Computed values

Calculations on V(Cl) in cesium lithium scandium chloride (Cs₂LiScCl₆) (space group R3̄m) (site 18h at 0.16 0.84 0.46) with r2SCAN+rVV10 with HSE06 band edges yield a zero-phonon energy for hole capture at a centre of charge 0 of 4.58 eV, a reorganisation energy λ for hole capture by a centre of charge 0 of 1.02 eV, a mean phonon energy of the q → q + 1 hole-capture transition with q = 0 of 32 meV, a lower bound on the HR factor for hole capture at charge 0 of 32.0, a classical barrier ΔE_b for non-radiative hole capture in the 0 charge state of 3.11 eV and an E_em (radiative h⁺ capture, initial charge 0) of 3.56 eV.
Calculations on barium nickel boride (Ba₂Ni₉B₆) (space group R3̄c) with r2SCAN meta-GGA yield a bulk modulus B of 153 GPa.